{"formula": "Pd₂AuTe₄", "sg": "C2/m, no. 12", "xc": "r2SCAN+rVV10", "volume of the unit cell (Z = 2) [Å³]": 340.9}
{"formula": "Cs₂ScInI₆", "sg": "Fm-3m, no. 225", "xc": "r2SCAN+rVV10", "volume of the conventional unit cell (Z = 4) [Å³]": 1819, "volume per atom [Å³]": 45.47}